## K2MgSiS4 (I-42m)
AM05 results
electron band mass: 0.31 m₀

## K7O2IBr2 (No. 139)
r²SCAN+rVV10 results
EFG tensor eigenvalue V_zz for O: 0.63 ×10²¹ V/m²
oxygen electric field gradient (EFG) asymmetry parameter: 0.00
O NQCC (absolute value): 0.388 MHz
highest ν_NQR(O): 0.116 MHz
EFG tensor eigenvalue V_zz for I: -0.91 ×10²¹ V/m²
iodine electric field gradient (EFG) asymmetry parameter: 0.00